| Crystal | Space group | Functional | Result |
|---|---|---|---|
| HfAuAl | F4̄3m, no. 216 | r2SCAN | convex hull distance ΔE_hull 26 meV atom⁻¹; E_coh 5.06 eV atom⁻¹; mass density 10.95 g/cm³; DFT+SOC formation energy -0.655 eV atom⁻¹ |
| YAg₂SnTe₄(011̄8) surface | R3̄m, no. 166 | r2SCAN | workfunction 4.68 eV |
| CaYAgZn | P4mm | r2SCAN | plasma frequency 3.81 eV; Fermi velocity vF (rms) 4.66 ×10⁵ m/s; resistivity–mean free path product (ρλ) 16.7 ×10⁻¹⁶ Ω m²; lowest plasma frequency ωp 3.26 eV; maximum plasma energy ħω_p 4.06 eV; resistivity–mean free path product along the best axis 15.2 ×10⁻¹⁶ Ω m² |
| LaMnTeO₆ | C2/c, no. 15 | r2SCAN+U | electron density-of-states effective mass 2.0 mₑ; Nc at 300 K 7.3e+19 cm^-3; energy distance to the next-lowest conduction band with the same spin orientation 0.00 eV; ΔE from CBM to opposite-spin CBM 1.03 eV; valence-band hole effective mass 3.8 mₑ; hole DOS effective mass 2.6 mₑ |
| CS₂ | P4₂/mnm, no. 136 | HSE06+BSE | ground-state direct-exciton binding energy 2.844 eV; lowest dipole-allowed exciton energy 3.380 eV |
| Cs₆HI₂Cl₃ | C2/m, no. 12 | r2SCAN+rVV10 | 5p orbital population per Cs atom (occupied states) 6.0; barycentre of the filled part of the Cs 5p band referenced to the valence band edge Ev -8.16 eV; 1s orbital population per H atom (occupied states) 1.6; barycentre of the filled part of the H 1s band referenced to the valence band edge Ev -0.07 eV; 5p orbital population per I atom (occupied states) 5.7; barycentre of the filled part of the I 5p band referenced to the valence band edge Ev -1.67 eV |
| HfNbS₄ | C2/m, no. 12 | r2SCAN+rVV10 | mean atomic volume 20.8 Å³/atom |
| Ta2VO6 | P-31m | HSE06 | high-frequency dielectric constant ε∞ 4.72; refractive index (RI) 2.17; linear birefringence 0.272; reflectance in the transparent region below the gap 0.137; electronic polarizability αe 14.0 Å³ per formula unit |